Computed values

formula & symmetry & case & functional & result \\
\hline
Na₂RuO₆H₆ & P-3 & - & hybrid DFT (HSE06) & calculated layer band gap 2.75 eV \\
La₂MgGeO₆ & R-3 & iridium on the magnesium site, sublattice concentration 1/4 & DFT (PBEsol) & net spin moment of the cell 1 μB; largest spin moment on one atom 0.534 μB \\